Calculated properties

At the DD-RSH-CAM level, the H interstitial in Al1 Ga7 O12 (space group P-1, No. 2) shows a (+/−) level relative to the valence band maximum of 5.50 eV and a (+/−) level's depth below the conduction band minimum of 0.45 eV.
At the HSE06 level, an O monovacancy in O9 Se2 V2 (space group P2₁/c, No. 14) (4e site (0.06, 0.54, 0.84)) (remark: further charges may be stable) shows a (2+/0) level relative to the valence band maximum of 2.14 eV and a (2+/0) level's depth below the conduction band minimum of 1.17 eV.
At the HSE06 level, a Hg monovacancy in Cd3 Hg1 Se4 (space group Pmn2₁, No. 31) (remark: further charges may be stable) shows a (2+/0) level relative to the valence band maximum of 0.43 eV, a (2+/0) level's depth below the conduction band minimum of 0.70 eV, a (0/2−) level relative to the valence band maximum of 0.60 eV and a (0/2−) level's depth below the conduction band minimum of 0.54 eV.
At the r2SCAN with HSE06 band edges level, a F-on-O antisite in Al7 F1 O16 Sr6 (space group I-42d, No. 122) (16e site (0.07, 0.19, 0.31)) shows a (+/−) level relative to the valence band maximum of 4.89 eV and a (+/−) level's depth below the conduction band minimum of 0.38 eV.
According to r2SCAN with HSE06 band edges, N on S's site in Zn2SeS (space group R3m) has a (0/−) level relative to the valence band maximum of 0.10 eV and a (0/−) level's depth below the conduction band minimum of 2.51 eV.
According to r2SCAN with HSE06 band edges, a Te monovacancy in Al1 Cu1 S1 Te1 (space group Cc, No. 9) has a (2+/0) level relative to the valence band maximum of 0.66 eV, a (2+/0) level's depth below the conduction band minimum of 1.82 eV, a (0/−) level relative to the valence band maximum of 1.22 eV and a (0/−) level's depth below the conduction band minimum of 1.26 eV.
According to HSE06, Sn on the Sb site in kermesite (antimony oxysulfide) (space group P-1, No. 2) (on the 2i (0.33, 0.85, 0.59) site) (remark: further charges may be stable) has a (+/−) level relative to the valence band maximum of 0.74 eV and a (+/−) level's depth below the conduction band minimum of 1.22 eV.
According to r2SCAN, interstitial Ru in amorphous ZrO2 (mean over sites) (remark: the same calculation in HSE06 failed its lab check; a learned potential made the glass) has a (4+/3+) level relative to the valence band maximum of 0.99 eV, a (3+/2+) level relative to the valence band maximum of 1.55 eV, a (2+/+) level relative to the valence band maximum of 2.60 eV, a (+/0) level relative to the valence band maximum of 2.63 eV and a (2+/0) level relative to the valence band maximum of 2.61 eV.
At the r2SCAN+rVV10 with HSE06 band edges level, Sn on the Bi site in Bi4 S3 Se3 (space group Pmc2₁, No. 26) (Wyckoff site 2a, x = 0, y = 0.09, z = 0) (remark: further charges may be stable) shows a (+/−) level relative to the valence band maximum of 0.68 eV and a (+/−) level's depth below the conduction band minimum of 1.00 eV.
At the r2SCAN with HSE06 band edges level, a Ca monovacancy in Ca3 O1 Si1 (space group Imma, No. 74) (8g (0.25, 0.52, 0.25)) shows a (0/−) level relative to the valence band maximum of 0.00 eV, a (0/−) level's depth below the conduction band minimum of 0.58 eV, a (−/2−) level relative to the valence band maximum of 0.01 eV and a (−/2−) level's depth below the conduction band minimum of 0.58 eV.
According to HSE06, Ba on the Rb site in Cu2 Rb2 S4 Ti1 (space group P4₂/mcm, No. 132) (remark: further charges may be stable) has a (+/0) level relative to the valence band maximum of 2.19 eV and a (+/0) level's depth below the conduction band minimum of 0.44 eV.
According to r2SCAN with HSE06 band edges, vanadium on the Zn site in La2 O6 Pd1 Zn1 (space group P2₁/c, No. 14) (remark: further charges may be stable) has a (3+/2+) level relative to the valence band maximum of 1.58 eV, a (3+/2+) level's depth below the conduction band minimum of 1.35 eV, a (2+/+) level relative to the valence band maximum of 2.00 eV and a (2+/+) level's depth below the conduction band minimum of 0.94 eV.
According to HSE06, a Te monovacancy in Sc1 Si1 Te3 (space group P-31m, No. 162) has a (2+/0) level relative to the valence band maximum of 0.53 eV and a (2+/0) level's depth below the conduction band minimum of 0.71 eV.
At the r2SCAN with HSE06 band edges level, B on Ge's site in Sr2GaGeN (space group P21/m) (remark: further charges may be stable) shows a (0/−) level relative to the valence band maximum of 0.04 eV and a (0/−) level's depth below the conduction band minimum of 0.46 eV.
At the DD-RSH-CAM level, the H interstitial in Ra2 Se3 Sr1 (space group P-3m1, No. 164) shows a (+/−) level relative to the valence band maximum of 2.17 eV and a (+/−) level's depth below the conduction band minimum of 1.43 eV.
According to HSE06, Si on the vanadium site in O11 Se2 V2 (space group C2/c, No. 15) has a (0/−) level relative to the valence band maximum of 3.22 eV and a (0/−) level's depth below the conduction band minimum of 0.52 eV.